crystal  case  functional  remark  formation energy (charge +2) [eV]  formation energy (charge +1) [eV]  formation energy (charge 0) [eV]  formation energy (charge -1) [eV]  formation energy (charge -2) [eV]
a-O0.5714In0.1429Ga0.1429Zn0.1429  Ir_In, mean over sites, Fermi level at the valence band's top, against fcc Ir and tetragonal In  DFT (r2SCAN)  the same calculation in HSE06 failed its lab check; a learned potential made the glass  1.49  2.08  3.48  5.94  8.50